compound; space group; method; remark; result
Na3TaS4; I-42m; HSE; -; "unit cell volume (Z = 2) 455.0 Å³; volume per atom 28.44 Å³"
Pb3CdSSe3; Cm; HSE; -; unit cell volume (16 atoms) 433.3 Å³
C4H4O2; P2_1, monoclinic; rVV10; -; "unit cell volume (Z = 2) 197.0 Å³; volume per atom 9.851 Å³"
Rb2NaCoF6; Immm; r2SCAN+U; -; "unit cell volume 296.6 Å³; number of atoms in the cell 20"
CoScB2O6; R-3, rhombohedral; r²SCAN; -; "unit cell volume (hexagonal axes) 266.7 Å³; number of atoms in the cell 30; volume per atom 8.890 Å³"
14H-SiC; -; MACE-MPA-0 (machine-learned potential); -; "unit cell volume 295.8 Å³; number of formula units Z 14"
In2S2Te; R3m; r2SCAN+D3(BJ); -; "unit cell volume (hexagonal axes) 377.9 Å³; number of formula units Z 3"
Zn2Sr4Sb3P; Cm, monoclinic; HSE; -; "unit cell volume 607.1 Å³; number of formula units Z 2"
Zn3AgSr2Ge4; P-4m2, tetragonal; r²SCAN; -; "unit cell volume 205.8 Å³; number of formula units Z 1; volume per atom 20.58 Å³"
RhSrSb; Pnma, orthorhombic; r2SCAN+rVV10; -; unit cell volume (12 atoms) 279.7 Å³
Hg2CdS3; Imm2, orthorhombic; MACE-MPA-0 (machine-learned potential); -; "unit cell volume 322.2 Å³; number of formula units Z 2; volume per atom 26.85 Å³"
PtLaAsF; P4/nmm, tetragonal; PET-MAD-S 1.6 (machine-learned potential); doubtful: it relaxed to a cell whose proportions differ from the given one's by over 8%; "unit cell volume 145.4 Å³; number of formula units Z 2; volume per atom 18.18 Å³"
double perovskite ReMgBa2O6; -; GGA-PBEsol; -; unit cell volume (Z = 4) 520.2 Å³
delafossite ScCuO2; R-3m, rhombohedral; r²SCAN; -; unit cell volume (hexagonal axes, 12 atoms) 153.9 Å³
TiWSi3C5; P3m1, trigonal; GGA-PBEsol; -; unit cell volume (10 atoms) 113.2 Å³
ZnRu2Mn; R-3m, rhombohedral; r²SCAN; -; "unit cell volume (hexagonal axes) 158.7 Å³; number of atoms in the cell 12"
In2CdSiP4; I-42m, tetragonal; HSE; -; unit cell volume (Z = 2) 374.7 Å³
rock-salt YN; Fm-3m, cubic; GGA-PBE; -; unit cell volume (8 atoms) 117.4 Å³
UO; P6_3/mmc, hexagonal; r²SCAN; -; "unit cell volume 59.48 Å³; number of formula units Z 2"
LiHP2O6; R32, rhombohedral; GGA-PBEsol; -; unit cell volume (hexagonal axes, 30 atoms) 202.3 Å³
B2AsSb; R3m, rhombohedral; GGA-PBEsol; -; "unit cell volume (hexagonal axes) 376.5 Å³; number of atoms in the cell 24"
Heusler SnPt2Sc; -; r²SCAN; -; "unit cell volume 283.5 Å³; number of formula units Z 4"
Ti2Zr4WHfN8; I4/mmm, tetragonal; PET-OMat-S (machine-learned potential); -; "unit cell volume 360.2 Å³; number of atoms in the cell 32"
GaTcSi; I4/mmm, tetragonal; r²SCAN; -; "unit cell volume 179.3 Å³; number of formula units Z 4; volume per atom 14.94 Å³"
Re2YSiC; Cmcm, orthorhombic; GGA-PBE; -; "unit cell volume 314.2 Å³; number of atoms in the cell 20; volume per atom 15.71 Å³"
AgZr2; I4/mmm, tetragonal; GGA-PBE; -; "unit cell volume 128.9 Å³; number of atoms in the cell 6; volume per atom 21.49 Å³"
Hf2CdSrN4; R-3m, rhombohedral; r2SCAN+rVV10; -; "unit cell volume (hexagonal axes) 319.9 Å³; number of atoms in the cell 24; volume per atom 13.33 Å³"
ZrSi2; Cmcm, orthorhombic; MS-B86bl; -; "unit cell volume 200.3 Å³; number of atoms in the cell 12"
MnKCl3; Pnma, orthorhombic; r2SCAN+U+rVV10; -; unit cell volume (20 atoms) 477.2 Å³
HgAg4Ge2O7; Cc, monoclinic; GGA-PBEsol; -; "unit cell volume (56 atoms) 799.3 Å³; volume per atom 14.27 Å³"
Lu2O2ICl; P4mm, tetragonal; rev-vdW-DF2; -; unit cell volume (6 atoms) 120.5 Å³
Rh2FeCr; I4/mmm, tetragonal; r²SCAN; -; "unit cell volume (8 atoms) 105.9 Å³; volume per atom 13.24 Å³"